First-principles data

Crystal; Symmetry; Case; Theory; Remark; Result
Pb₂MgTeO₆; Fm-3m; -; r²SCAN; -; highest O NQR frequency 1.78 MHz
VCu₇Ge₂; I4/mmm; -; MACE-MPA-0 (machine-learned potential); -; "stiffness matrix element C11 95.92 GPa; stiffness matrix element C12 108.0 GPa; stiffness matrix element C13 93.90 GPa; stiffness matrix element C33 116.3 GPa; stiffness matrix element C44 50.10 GPa"
type-II clathrate Ge; Fd-3m; holes; HSE; -; "thermoelectric power (TEP) at room temperature with doping of 1e+18 per cubic centimetre 546 uV/K; thermoelectric power (TEP) at room temperature with doping of 1e+19 per cubic centimetre 350 uV/K; thermoelectric power (TEP) at room temperature with doping of 1e+20 per cubic centimetre 172 uV/K; thermoelectric power (TEP) at room temperature with doping of 1e+21 per cubic centimetre 82 uV/K"
La6Ag5Ga; Immm; -; r²SCAN; -; D(E_F) 0.90 per eV per atom
Ti₃Au₂In; P4/mmm; pressure: 16 GPa; DFT-LDA; doubtful; max. atomic spin moment m_s 0.000 Bohr magnetons
TiV₂Rh; F-43m; -; r²SCAN; -; "N_3d(E_F) of Ti in states/(eV·Ti atom) 0.50; N_3d(E_F) of V in states/(eV·V atom) 0.66; N_4d(E_F) of Rh in states/(eV·Rh atom) 0.27"
ordered Hf₀.₅Zr₀.₅O₂; Cmmm; -; r2SCAN+rVV10; -; formation enthalpy -3.8 eV/atom
TiNbN₂; R-3m; -; r²SCAN; -; bulk elastic modulus 311 GPa
Ba₂YBiO₆; R-3; -; r²SCAN; -; "high-frequency relative permittivity 4.36; ionic dielectric constant 19.3; index of refraction (n) 2.09; birefringence magnitude 0.016; optical reflectivity at photon energies below E_g 0.124; α_e 20.0 Å³ per formula unit"
YAgCr₂O₈; I-4; free carriers (electrons); HSE06 + spin-orbit coupling; -; "highest power factor normalised by the relaxation time at room temperature 7.4 ×10¹⁰ W/(m K² s); highest power factor normalised by the relaxation time at 600 K 16 ×10¹⁰ W/(m K² s); highest power factor normalised by the relaxation time at 900 K 23 ×10¹⁰ W/(m K² s)"
Ba₄Au₃Ge; Pmm2; -; r²SCAN; -; "Ba 5p PDOS per atom integrated over occupied states 6.0; occupied Ba 5p band center relative to the Fermi level -14.22 eV; Au 5d PDOS per atom integrated over occupied states 9.8; occupied Au 5d band center relative to the Fermi level -4.61 eV; Ge 4s PDOS per atom integrated over occupied states 1.8; occupied Ge 4s band center relative to the Fermi level -7.78 eV"
SbBO₃; P2₁/c; 300 K; r2SCAN+rVV10; -; "median mean free path Λ of thermal energy carriers 12 nm; thermal-conductivity-weighted median phonon group velocity 2.3 km s⁻¹; median heat-carrier lifetime 4.9 ps"
Mg₃Se₂S; P-3m1; temperature: 300; Boltzmann equation in the hybrid HSE06; -; "HSE06-BTE ⟨κ_l⟩ at room temperature 4.33 W/m·K; κ_L along the lowest-κ_L direction (HSE06, 300 K) 4.21 W/m·K; κ_L,max/κ_L,min (HSE06, 300 K) 1.04; mean relative phonon linewidth at room temperature (HSE06) 2.9 %; relative coherence contribution to the lattice thermal conductivity at room temperature (BTE, HSE06) 5.95 %"
Ta₃AlB₈; P6/mmm; neutral antisite Ta on the Al sublattice, 48-atom supercell, referenced to the pure elements; r2SCAN+D3(BJ)-ATM; -; E_form -1.6 eV
rock-salt scandium monoselenide; -; +1.5% biaxial strain parallel to (110); GGA-PBEsol; -; minimum optical phonon frequency ω_min at the Γ point (imaginary modes negative) 221.7 cm⁻¹
ZnInGaO₄ (IGZO); R3m; Br on the O site, Wyck. 3a, frac. coords. 0 0 0.36; HSE; further charges may be stable; "charge-state transition level (+/0) referenced to the VBM 3.00 eV; donor ionization energy (+/0) 0.03 eV"
TlNaBi₂Ti₄O₁₂; Amm2; -; HSE; -; calculated E_g 3.2 eV
La5Bi2O12; C2/m; -; r²SCAN; -; "second-order elastic constant C11 198 GPa; second-order elastic constant C12 80.3 GPa; second-order elastic constant C13 88.2 GPa; second-order elastic constant C22 219 GPa; second-order elastic constant C23 82.0 GPa; second-order elastic constant C33 174 GPa"
antifluorite dimagnesium germanide; -; native Mg interstitial, under the most favorable growth conditions for the defect; r2SCAN with HSE06 band edges; further charges may be stable; "defect formation energy at the valence band maximum (q = +2) 0.64 eV; defect formation energy at the valence band maximum (q = +1) 1.11 eV; defect formation energy at the valence band maximum (q = 0) 1.61 eV"
NiNpF₆; Fm-3m; -; r2SCAN+U; -; "formation energy relative to the convex hull 53 meV/atom; ρ 4.71 g/cm3"
CaNi₂AsN; Cmcm; -; r²SCAN; -; "Ni quadrupolar coupling magnitude 11.4 MHz; highest Ni NQR frequency 6.19 MHz; V_zz(As) 0.46 ×10²¹ V/m²; As quadrupolar asymmetry parameter η_Q 0.90; As quadrupolar coupling magnitude 3.47 MHz; highest As NQR frequency 1.95 MHz"
Rh₂NbGa; I4/mmm; -; r²SCAN; -; "minimum Rh–Ga interatomic distance 2.72 Å; minimum Rh–Nb interatomic distance 2.72 Å"
MgW₂O₆; Pmn2₁; -; r2SCAN+U; -; "lattice vibrational free energy at 50 K 69 meV/atom; lattice vibrational free energy at 100 K 67 meV/atom; lattice vibrational free energy at 200 K 59 meV/atom; lattice vibrational free energy at 298 K 44 meV/atom; lattice vibrational free energy at 600 K -39 meV/atom; lattice vibrational free energy at 1000 K -204 meV/atom"
Hf₀.₇₄La₀.₂₆OxNy glass (N/(N+O) = 0.27); -; -; r2SCAN+rVV10; a learned potential made the glass; "mean Z*_Hf 4.75 e; mean Z*_La 4.32 e; mean Z*_N -3.22 e; mean Z*_O -2.66 e"